Simulation summary

BaTi2O5 (C2) / r2SCAN / powder d_eff: 5.57 pm/V / d_max for E(2ω) ∥ E(ω): 9.87 pm/V / Miller's rule coefficient Δ: 0.095 pm/V
La10Se19 (P42/n), As(Se) defect, 8g site at (0.07, 0.61, 0.75), under growth conditions most favorable to the defect / r2SCAN+rVV10 with HSE06 band edges (remark: further charges may be stable) / E_f(q = +1, EF = E_VBM): 0.07 eV / E_f(q = -1, EF = E_VBM): 0.67 eV
Pd4Sn (Fdd2), (100) surface, 4.8 Å film / HISS (remark: doubtful: the cells may differ in a second way, such as a distortion that only some of them made, so their differences needn't come from the stated change) / N(E) within ~0.2 eV of EF: 0.420 states/eV per atom
Ca3N (P63/mcm) / r2SCAN+rVV10 / mean atomic volume: 29.1 Å³/atom